Computed values

tetragonal cadmium phosphide by OFR2 -> unit cell volume (Z = 8) 935.6 Å³
Mn2Fe3Ni2 (C2/m) by MEAM (force field) (remark: not the ground state) -> cell volume V (Z = 2) 164.8 Å³
cubic Nb6InSi (Pm-3) by r2SCAN meta-GGA -> unit cell volume (8 atoms) 141.1 Å³
cubic calcium hexafluorotitanate (CaTiF6) (Fm-3m) by r2SCAN+D3(BJ)-ATM -> volume of the unit cell 556.4 Å³, number of formula units Z 4
tetragonal Sr2Ag3InSb4 (P-4m2) by r2SCAN+rVV10 -> unit-cell volume (Z = 1) 272.9 Å³, volume per atom 27.29 Å³
monoclinic Sc2CrMn2Fe (C2/m) by r2SCAN meta-GGA (remark: doubtful) -> volume of the conventional unit cell (12 atoms) 194.3 Å³, volume per atom 16.19 Å³
orthorhombic K4SrP2S8 (Ibam) by r2SCAN+rVV10 -> unit-cell volume (60 atoms) 1535 Å³, volume per atom 25.58 Å³
rhombohedral InGaO3 (R3c) by PET-OMAD-S (machine-learned potential) -> conventional cell volume (hexagonal axes) 331.7 Å³, number of atoms in the cell 30
fluorite-type lutetium dihydride by DFT (PBEsol) -> unit cell volume 121.7 Å³, number of formula units Z 4
BaTl3Ge (I4mm) by DFT (PBEsol) -> unit cell volume 298.6 Å³, number of atoms in the cell 10
monoclinic PbGe4SiN8 (C2/m) by DFT (PBE) -> unit cell volume (28 atoms) 304.5 Å³
hexagonal Zr6ZnSb2 (P-62m) by r2SCAN meta-GGA -> conventional cell volume (Z = 1) 197.7 Å³
iron pyrite (FeS2) by AM05 -> conventional cell volume 150.0 Å³, number of atoms in the cell 12
monoclinic Au8MnCu3 (C2/m) by SevenNet-0 (machine-learned potential) -> volume of the conventional unit cell 391.2 Å³, number of atoms in the cell 24
rhombohedral Ga5ScN6 (R3) by GFN1-xTB (tight binding) -> cell volume (hexagonal axes, 36 atoms) 441.7 Å³
hexagonal Mo2VN3 (P-6) by DFT (PBEsol) -> volume of the conventional unit cell 60.29 Å³, number of formula units Z 1, volume per atom 10.05 Å³
monoclinic GeTcO4 (P2_1/c) by HSE06 hybrid DFT -> volume of the conventional unit cell 121.6 Å³, number of atoms in the cell 12
trigonal ordered ScTe0.5Se0.5 (P3m1) by PBE+D3(BJ) -> unit cell volume 286.3 Å³, number of atoms in the cell 12, volume per atom 23.86 Å³
CdHg6SeTe2S4 (Cm) by Stillinger-Weber (force field) -> unit cell volume 775.2 Å³, number of atoms in the cell 28
orthorhombic BaMgH4 (Cmcm) by r2SCAN+rVV10 -> volume of the conventional unit cell (Z = 4) 319.0 Å³
orthorhombic TbLuS3 (Cmcm) by r2SCAN meta-GGA -> volume of the conventional unit cell (20 atoms) 442.4 Å³, volume per atom 22.12 Å³
tetragonal lithium aluminum selenide (LiAlSe2) (P-4m2) by DFT (PBEsol) -> unit-cell volume (Z = 1) 90.45 Å³, volume per atom 22.61 Å³
fergusonite lutetium niobate by PET-MAD-S 1.6 (machine-learned potential) -> unit cell volume 283.2 Å³, number of formula units Z 4, volume per atom 11.80 Å³
rhombohedral In4GaN4Bi (R3m) by r2SCAN meta-GGA -> unit-cell volume (hexagonal axes) 567.9 Å³, number of atoms in the cell 30, volume per atom 18.93 Å³